Crystal; Space group; System; Functional; Remark; Result
titanium tungsten nitride TiWN3; Cmcm; -; r2SCAN; -; "calculated density 8.22 g cm⁻³; crystal binding energy relative to isolated atoms 6.35 eV atom⁻¹; N(EF) 0.13 per eV per atom"
CaPtSe3; P63/mmc; -; SCAN; -; calculated band gap Eg 0.00 eV
Na2ScSbSe4; P2/m; -; r2SCAN+rVV10 shifted to the HSE06 gap; -; "calculated absorption onset energy minus bandgap 0.25 eV; direct optical absorption onset E_onset at 10 μm⁻¹ 2.36 eV; 589 nm absorption coefficient due to k-conserving transitions 1.6 per μm; theoretical maximum power conversion efficiency of a 0.5 μm thick solar cell from direct absorption 20.4 %"
BaH4O2BrCl; Cm; -; HSE06; -; electron band mass 0.50 m0
La2ScIn; I4/mmm; -; r2SCAN; -; "plasma frequency 3.28 eV; r.m.s. Fermi speed 3.57 ×10⁵ m/s; interconnect figure of merit ρλ 17.4 ×10⁻¹⁶ Ω m²; minimum plasma frequency 3.20 eV; highest plasma frequency ωp in any direction 3.32 eV; ρλ along the most favorable axis 16.7 ×10⁻¹⁶ Ω m²"
CdV2(P2O7)2; P-1; temp. 600 K; r2SCAN+U; -; "single-grain lattice thermal conductivity κl (a axis, 100 nm grain) 1.6 W/(m·K); b-axis lattice thermal conductivity of a single 100 nm grain 1.6 W/(m·K); intragrain lattice thermal conductivity along c for a grain size of 100 nm 1.3 W/(m·K)"
tetragonal PtS(110) on tetragonal SrS2(100); -; -; r2SCAN+rVV10; -; "work of separation W_sep 0.95 J/m2; smallest cross-interface atomic separation 2.26 Å; interface dipole potential step ΔV 1.15 eV"
calcium lanthanum silver fluoride Ca2LaAgF8; I4/mmm; -; r2SCAN+D4; without LO-TO splitting; maximum zone-center phonon frequency (no LO-TO splitting) 424 cm⁻¹
copper zinc oxide Cu5ZnO8; F-43m; neutral Zn-on-Cu antisite (ZnCu) (4-fold site), 28 atoms/cell; r2SCAN; -; "average nearest-neighbor outward relaxation at the defect site 0.019 Å; maximum displacement of a host atom from its unrelaxed position 0.019 Å"
cesium copper telluride CsCuTe3; C2/c; -; r2SCAN+rVV10; -; cell volume per atom 35.0 Å³/atom
magnesium zinc vanadium oxide Mg14ZnVO16; Pmmm; -; r2SCAN+U; -; "shear modulus of elasticity 128 GPa; tensile modulus 307 GPa; Poisson's ratio ν 0.20; calculated density 3.94 g cm⁻³; B 170 GPa; AU 0.10"
Sc-Pt-Cu compound Sc2Pt3Cu2; C2/m; -; r2SCAN; metallic, and in good metals electrons carry most of the heat; "bulk-to-shear modulus ratio 5.19; longitudinal speed of sound 3.83 km/s; S-wave velocity VS 1.50 km/s; mean sound velocity vm 1.70 km/s; TD 201 K; minimum lattice thermal conductivity 0.60 W/(m·K)"
Y-Pd-In-Sn compound Y3Pd3In2Sn; Amm2; 119Sn Mössbauer spectrum; r2SCAN; -; "Sn IS vs. CaSnO3 or SnO2 1.73 mm/s; electric quadrupole splitting at the tin nucleus 0.77 mm/s; EFG Vzz (Sn) -9.10 ×10²¹ V/m²; η of the EFG at Sn 0.41"
Mg-Pt-Ag compound Mg4Pt2Ag; I4/mmm; -; r2SCAN; -; magnetization M 0.00 μ_B/atom
Hf-Pt-Ga compound Hf2PtGa2; P4/mbm; -; r2SCAN; -; absorptive part ε2 of the interband dielectric function averaged from 800 to 2500 nm 20
zirconium niobium carbide ZrNb3C4; Cmmm; -; r2SCAN; -; "ε2^inter(3 eV) 9.9; ε2^inter(5 eV) 12"
lithium terbium selenide LiTbSe2; R-3m; Mg incorporated on the Li sublattice (MgLi); HSE06; "further charges may be stable; 4f levels left out"; "(+1/0) level relative to the valence band maximum 2.29 eV; (+1/0) level's depth below the conduction band minimum 0.02 eV"
La-Pt-Cu-Zn compound La2PtCuZn4; Amm2; -; r2SCAN; -; "Cu–Zn nearest-neighbor distance 2.58 Å; Pt–Zn nearest-neighbor distance 2.68 Å; La–Pt nearest-neighbor distance 2.82 Å; La–Cu nearest-neighbor distance 2.86 Å"
1T-TaS2/ML WSSe (S side down); -; -; r2SCAN+rVV10; -; "ideal work of separation (unrelaxed) 0.309 J/m2; interlayer distance 3.24 Å; WF of the contact 5.19 eV"
Cu2WS4/HfS2 bilayer; -; -; r2SCAN+rVV10 with HSE06 band edges; -; electron barrier from HfS2 into Cu2WS4 0.981 eV
CoBr2; P-3m1; on the r2SCAN+D4 structure; HSE06; on the structure from r²SCAN+D4, of the electrons alone, at long wavelengths; "optical index n 2.00; birefringence δ 0.223"
Ba3ScIrO6; R-3c; -; r2SCAN; -; "m*_DOS (electrons) 5.1 m0; conduction-band effective DOS at 300 K 2.9e+20 per cm³; energy separation to the next conduction band 0.00 eV; hole effective mass 3.3 m0; mdh* 6.4 m0; VB effective density of states at 300 K 4.1e+20 per cm³"
amorphous Ge44As26Se20Te10; -; -; r2SCAN with HSE06's shift; "a learned potential made the glass; this method failed a lab check: Tauc gap, between like materials"; calculated band gap energy by the Tauc method 0.449 eV
RbThReN4; P21/m; -; r2SCAN; -; electron band mass 1.40 m0